Within LDA, AgRh2Ir3Sb4Te2Se6 in P-3 is found to have a formation energy from the elements of -0.40 eV atom⁻¹.

CuRhCl4 in P-1 was studied in r2SCAN+rVV10, where its E_hull equals 11 meV/atom, its cohesive energy equals 3.36 eV atom⁻¹ and its ρ_calc equals 4.22 g/cc.